Q: What does a learned potential, harmonic, at constant volume, on a structure that the potential relaxed and DFT didn't give for Au (Cmcm)?
A: The constant-volume heat capacity C_V at 298 K (MLIP, harmonic approximation) is 24.4 J/(mol K).
Experimentally, Au (fcc, Fm-3m) has a heat capacity of 25.5 J/(mol K) (273 to 373 K).

Task: estimate the a learned potential, harmonic, at constant volume, without any electrons' part, on a structure that the potential relaxed and DFT didn't result for Na5WSbSe8 (C2) (element: Na).
Answer: constant-volume heat capacity C_V at 298 K (MLIP, harmonic approximation) 358 J/(mol K)